Calculated properties

r2SCAN+rVV10 predicts that BaCuScTeSe₂ (Cmcm) has a mh* (∥ a) of 0.20 m0, a hole mass parallel to the c-axis of 0.63 m0 and a hole effective mass along the b axis of 2.5 m0.

r²SCAN gives α-Y₂NCl₃ a wavenumber ν̃ of the most intense IR line of 432 cm⁻¹, an intensity of the strongest infrared line of 1496 km/mol, a total infrared absorption intensity of 3734 km/mol and a highest infrared-active longitudinal optical mode frequency of 609 cm⁻¹.

r²SCAN gives ScCdNi₄ (F4̄3m) (with the lattice vectors of ScMnNi₄) a lowest optical phonon frequency at Γ (imaginary shown as negative) of 138.7 cm⁻¹.

r2SCAN+rVV10 with HSE06 band edges gives Li on the Ca site in CaZn₂Sb₂ (P3̄m1) (growth conditions giving the lowest defect formation energy) a formation energy at the VBM for charge state 0 of 0.15 eV and a formation energy at the VBM for charge state -1 of 0.16 eV.